Computed values

r2SCAN+rVV10 run on La6SbP2Se3 in C2/m finished: unit cell volume (Z = 2) = 698.2 Å³, volume per atom = 29.09 Å³
SCAN run on Ge₃Si₂ in No. 44 finished: conventional cell volume = 432.6 Å³, number of formula units Z = 4
r2SCAN run on MgAuIn in No. 62 finished: unit-cell volume = 247.6 Å³, number of atoms in the cell = 12
r2SCAN run on Rb2Ni3Se4 in Fddd finished: conventional cell volume = 1797 Å³, number of atoms in the cell = 72, volume per atom = 24.96 Å³
PBE run on LiSr2Fe2N3 in C2/c finished: unit cell volume (32 atoms) = 484.8 Å³
r2SCAN run on SrLu₂Ga₂O₇ in No. 139 finished: unit cell volume = 279.1 Å³, number of atoms in the cell = 24, volume per atom = 11.63 Å³
HSE06 run on BaCa₆O₇ in No. 71 finished: volume of the conventional unit cell = 417.2 Å³, number of atoms in the cell = 28, volume per atom = 14.90 Å³
PBE+D3(BJ) run on wurtzite GaAs in P63mc finished: unit cell volume = 92.66 Å³, number of formula units Z = 2
r2SCAN+rVV10 run on TlGaCl6 in P-1 finished: unit-cell volume (Z = 2) = 412.3 Å³
MACE-MPA-0 (machine-learned potential) run on TaNbO₄ in No. 65 finished: unit cell volume = 145.6 Å³, number of atoms in the cell = 12
PET-MAD-S 1.6+D3(BJ) (machine-learned potential) run on BiSbSeTe2 in Cm finished: cell volume = 639.8 Å³, number of formula units Z = 4
PBE run on Cs₄PbMnTe₄ in No. 23 finished: volume of the unit cell = 977.4 Å³, number of formula units Z = 2
r2SCAN run on CuNbO₃ in No. 12 finished: unit-cell volume = 551.2 Å³, number of atoms in the cell = 40
PBEsol run on Au₄GeSiSb₄ in No. 38 finished: conventional cell volume = 460.0 Å³, number of formula units Z = 2
PBE run on Ru₂IrCuAl₂ in No. 123 finished: conventional cell volume = 80.59 Å³, number of atoms in the cell = 6
SevenNet-0+D3(BJ) (machine-learned potential) run on Al₂GeSiO₇ in No. 8 finished: unit cell volume = 232.6 Å³, number of formula units Z = 2
r2SCAN run on CsRbH4As2 in Pm finished: unit cell volume (8 atoms) = 213.4 Å³, volume per atom = 26.67 Å³
HSE06 run on CsZnAs in No. 187 finished: volume of the unit cell (3 atoms) = 93.27 Å³
PET-MAD-S 1.6+D3(BJ) (machine-learned potential) run on cubic perovskite MgAgF₃ in No. 221 finished: cell volume V (5 atoms) = 58.74 Å³, volume per atom = 11.75 Å³
r2SCAN+U run on Bi2Fe2Al2O9 in Pbam finished: cell volume (Z = 2) = 389.7 Å³, volume per atom = 12.99 Å³
PBEsol run on PdGe in P4/nmm finished: cell volume = 61.44 Å³, number of formula units Z = 2, volume per atom = 15.36 Å³
r2SCAN run on CoNi₃Si₈ in No. 65 finished: cell volume V (Z = 2) = 306.1 Å³
PBE run on BiVO3 in P4mm finished: cell volume V = 63.08 Å³, number of formula units Z = 1
r2SCAN+D3(BJ) run on Y₂In₂S in No. 166 finished: volume of the conventional unit cell (hexagonal axes, 15 atoms) = 391.2 Å³, volume per atom = 26.08 Å³
PBEsol run on rutile-type CaBr₂ in No. 136 finished: cell volume = 196.7 Å³, number of atoms in the cell = 6, volume per atom = 32.78 Å³
PBEsol run on AuBi in No. 123 finished: unit-cell volume (2 atoms) = 46.08 Å³
r2SCAN run on CsLiAg₄Bi₂ in No. 156 finished: volume of the unit cell = 229.5 Å³, number of atoms in the cell = 8
PBE run on Ba2ZrTiO6 in Fm-3m finished: unit-cell volume (40 atoms) = 567.9 Å³, volume per atom = 14.20 Å³
r2SCAN+U run on SrLaMnRhO6 in R3 finished: conventional cell volume (hexagonal axes) = 353.1 Å³, number of atoms in the cell = 30, volume per atom = 11.77 Å³
PBEsol run on Bi₂SbTe₃ in No. 164 finished: volume of the unit cell = 187.2 Å³, number of atoms in the cell = 6
r2SCAN run on PtZnGa in No. 216 finished: unit cell volume (12 atoms) = 206.6 Å³
PET-OMat-S (machine-learned potential) run on ZrIrP in No. 62 finished: unit cell volume = 186.8 Å³, number of formula units Z = 4